DFT results

Zn2PdO3 in P2/m / PBE / D_calc: 6.28 g/cm³ / energy above the lowest-energy combination of other phases: 67 meV/atom / cohesive energy per atom: 3.58 eV atom⁻¹
hexagonal diamond elemental silicon, -1.5% (10-10) biaxial strain / GFN1-xTB (tight binding) / E_strain: 5.496 meV/atom / average in-plane stress (tensile positive): -2.716 GPa
SnSi2CGe2 in P3m1, -3% uniaxial deformation along [0001] / r2SCAN / E_strain: 11.73 meV/atom / stress along the uniaxial loading direction (positive for tension): -6.378 GPa
scandium(III) chromate in Pbcn / r2SCAN / volume per atom: 16.2 Å3/atom
UCo2Si2 in I4/mmm / r2SCAN / shear modulus μ: 96.3 GPa / tensile modulus: 239 GPa
NaPaXe2Br6 in Fm-3m / DD-r2SCANH with spin-orbit coupling / difference between the lowest direct and fundamental band gaps (E_dir − Eg) in DD-r2SCANH: 0.00 eV
Fe2CoRh in Fm-3m / r2SCAN / volume per atom: 12.5 Å3/atom
Ba2MgF6 in I4/mmm / HSE06 / calculated smallest valence-to-conduction band separation at the same k-point: 9.02 eV
CrVO4-type titanium(III) orthophosphate / r2SCAN / D_calc: 3.55 g/cm³ / energy above the lowest-energy combination of other phases: 19 meV/atom / cohesive energy per atom: 6.02 eV atom⁻¹
CeAu4Ga2 in I4/mmm / r2SCAN / ΔEf: -0.48 eV atom⁻¹
Ge2Sn3SiN8 in Pm / revPBE / calculated max. energy gap near EF: 1.157 eV / calculated gap between the highest occupied and lowest unoccupied levels: 1.157 eV
Ni3S2 in R32 / r2SCAN / D_calc: 6.07 g/cm³ / energy above the lowest-energy combination of other phases: -43 meV/atom / cohesive energy per atom: 4.41 eV atom⁻¹ / D(EF): 0.40 per eV per atom [expt.: density 5.87 g/cm³, cohesive energy 4.3 eV per atom]
CaPt6B3 in P3m1 / r2SCAN / ΔEf: -0.52 eV atom⁻¹
BaHg(CO3)2 in P2_1/c / HSE06 / calculated smallest valence-to-conduction band separation at the same k-point: 5.00 eV
LiCdI3 in R3m / r2SCAN+rVV10 / D_calc: 4.85 g/cm³ / energy above the lowest-energy combination of other phases: 45 meV/atom / cohesive energy per atom: 2.39 eV atom⁻¹
PbBiTe4 in P-3m1 / r2SCAN+rVV10 / net magnetization: 0.00 μ_B/atom
LiSbSe2 in R-3m / r2SCAN, of the electrons alone, at long wavelengths / refractive index n: 3.519 / birefringence magnitude: 0.848
SrRh2As2 in I4/mmm / linear response in PBEsol / λ: 0.65
WMoCSi in Pmm2 / SevenNet-0 (machine-learned potential) (remark: doubtful: it relaxed to a cell whose proportions differ from the given one's by over 8%) / minimum optical phonon frequency ω_min at the Γ point (imaginary modes negative): 101.7 1/cm
Ce3Ga11 in Immm / PBE / calculated energy band gap: 0.00 eV
ThPd5 in Cmmm / r2SCAN / D_calc: 12.25 g/cm³ / energy above the lowest-energy combination of other phases: -8 meV/atom / cohesive energy per atom: 5.11 eV atom⁻¹ / D(EF): 0.26 per eV per atom
Y2ScRuC4 in Immm / r2SCAN / D_calc: 5.86 g/cm³ / cohesive energy per atom: 6.58 eV atom⁻¹ / D(EF): 0.40 per eV per atom
trigonal yttrium oxide fluoride / PBEsol (remark: without LO-TO splitting) / highest-frequency Γ mode without LO–TO splitting: 483 1/cm
SrCrF4 in Cmc2_1 / r2SCAN+rVV10 / maximum magnetic moment on an individual atom: 3.06 μ_B / magnetization: 0.00 T / min(E_non-FM) − EFM: -7.5 meV per magnetic atom
NbO2Cl in P21/m / r2SCAN, of the electrons alone, at long wavelengths / birefringence magnitude: 0.074 / refractive index n: 2.004
Rb5NaSe3 in Amm2, gap: G0W0, wavelength: 589, thickness: 500 / an independent-particle absorption spectrum (r2SCAN+rVV10, shifted to G0W0's gap) / Abbe number: 19.4
Hf2IrNi in P4/mmm / MACE-MPA-0 (machine-learned potential) / bulk modulus: 160 GPa
LiBaBr3 in Cmcm / r2SCAN+rVV10 / ΔEf: -2.21 eV atom⁻¹
wulfenite (lead molybdenum oxide) / r2SCAN+rVV10 / D_calc: 6.92 g/cm³ / energy above the lowest-energy combination of other phases: -95 meV/atom / cohesive energy per atom: 5.42 eV atom⁻¹ [expt.: density 6.8 g/cm³ (wulfenite, specific gravity)]
RbGd3N2F4 in P-3m1 / r2SCAN+rVV10 / net magnetization: 0.00 μ_B/atom
LiNdS2 in Cm / r2SCAN / ΔEf: -1.98 eV atom⁻¹
Ca2MgHg in Fm-3m, wavelength: 555, thickness: 10 / PBEsol / b* component in CIE L*a*b* color space: 3 / CIELAB chroma C*ab: 4 / flat-surface solar absorptance: 33 % / visible light transmittance of a film 10 nm thick: 35 % / spectral bandwidth of optical hyperbolicity: 0.00 eV / reflectance difference between polarizations at 555 nm: 0 points